NiRu3Sb8 [P2/m] by r²SCAN -> mean atoms-in-molecules (AIM) charge on Ni -0.20 e, mean atoms-in-molecules (AIM) charge on Ru -0.41 e, mean atoms-in-molecules (AIM) charge on Sb 0.18 e
ordered K<sub>0.5</sub>NaLi<sub>0.5</sub>FeTiSi<sub>4</sub>O<sub>12</sub> [Cc, #9] by r2SCAN+U -> mean atoms-in-molecules (AIM) charge on K 0.90 e, mean atoms-in-molecules (AIM) charge on Na 0.90 e, mean atoms-in-molecules (AIM) charge on Li 0.90 e, mean atoms-in-molecules (AIM) charge on Fe 1.51 e, mean atoms-in-molecules (AIM) charge on Ti 2.37 e, mean atoms-in-molecules (AIM) charge on Si 3.33 e
K<sub>3</sub>LuGe<sub>2</sub>O<sub>7</sub> [P6<sub>3</sub>/mmc, #194] by r²SCAN -> mean atoms-in-molecules (AIM) charge on K 0.86 e, mean atoms-in-molecules (AIM) charge on Lu 2.26 e, mean atoms-in-molecules (AIM) charge on Ge 2.46 e, mean atoms-in-molecules (AIM) charge on O -1.39 e
PdAg<sub>4</sub>Au<sub>5</sub> [P-1, #2] by r²SCAN -> mean atoms-in-molecules (AIM) charge on Pd -0.06 e, mean atoms-in-molecules (AIM) charge on Ag 0.20 e, mean atoms-in-molecules (AIM) charge on Au -0.14 e
CaCo<sub>3</sub>(P<sub>2</sub>O<sub>7</sub>)<sub>2</sub> [P2<sub>1</sub>/c, #14] by r2SCAN+U -> mean atoms-in-molecules (AIM) charge on Ca 1.71 e, mean atoms-in-molecules (AIM) charge on Co 1.49 e, mean atoms-in-molecules (AIM) charge on P 3.88 e, mean atoms-in-molecules (AIM) charge on O -1.55 e
K<sub>3</sub>Fe<sub>2</sub>Cl<sub>8</sub> [P-1, #2] by r2SCAN+U+rVV10 -> mean atoms-in-molecules (AIM) charge on K 0.88 e, mean atoms-in-molecules (AIM) charge on Fe 1.49 e, mean atoms-in-molecules (AIM) charge on Cl -0.70 e
ZnGeAs<sub>2</sub> [P-4m2, #115] by r²SCAN -> mean atoms-in-molecules (AIM) charge on Zn 0.56 e, mean atoms-in-molecules (AIM) charge on Ge 0.53 e, mean atoms-in-molecules (AIM) charge on As -0.54 e
C14H10O5 [P-1] by r2SCAN+rVV10 -> mean atoms-in-molecules (AIM) charge on C 0.30 e, mean atoms-in-molecules (AIM) charge on H 0.19 e, mean atoms-in-molecules (AIM) charge on O -1.20 e
AgZn4Ga3 [C2/m] by r²SCAN -> mean atoms-in-molecules (AIM) charge on Ag -0.31 e, mean atoms-in-molecules (AIM) charge on Zn 0.07 e, mean atoms-in-molecules (AIM) charge on Ga 0.01 e
SrPdGeN [P4/nmm] by r²SCAN -> mean atoms-in-molecules (AIM) charge on Sr 1.49 e, mean atoms-in-molecules (AIM) charge on Pd -0.43 e, mean atoms-in-molecules (AIM) charge on Ge 0.65 e, mean atoms-in-molecules (AIM) charge on N -1.71 e
HfCoGe<sub>2</sub> [P4/nmm, #129] by r²SCAN -> mean atoms-in-molecules (AIM) charge on Hf 1.63 e, mean atoms-in-molecules (AIM) charge on Co -0.36 e, mean atoms-in-molecules (AIM) charge on Ge -0.64 e
triclinic AmO16Zr7 [P1, no. 1] by r²SCAN -> mean atoms-in-molecules (AIM) charge on Am 2.40 e, mean atoms-in-molecules (AIM) charge on Zr 2.69 e, mean atoms-in-molecules (AIM) charge on O -1.33 e
Fr<sub>2</sub>RaI<sub>4</sub> [C2/m, #12] by r2SCAN+rVV10 -> mean atoms-in-molecules (AIM) charge on Fr 0.83 e, mean atoms-in-molecules (AIM) charge on Ra 1.54 e, mean atoms-in-molecules (AIM) charge on I -0.80 e
CuInGa [F-43m, #216] by r²SCAN -> mean atoms-in-molecules (AIM) charge on Cu -0.46 e, mean atoms-in-molecules (AIM) charge on In 0.38 e, mean atoms-in-molecules (AIM) charge on Ga 0.07 e
BaSrSb<sub>3</sub> [Pnna, #52] by r2SCAN+rVV10 -> mean atoms-in-molecules (AIM) charge on Ba 1.26 e, mean atoms-in-molecules (AIM) charge on Sr 1.40 e, mean atoms-in-molecules (AIM) charge on Sb -0.89 e
Ba3Pd4As4 [C2/m] by r²SCAN -> mean atoms-in-molecules (AIM) charge on Ba 1.31 e, mean atoms-in-molecules (AIM) charge on Pd -0.41 e, mean atoms-in-molecules (AIM) charge on As -0.57 e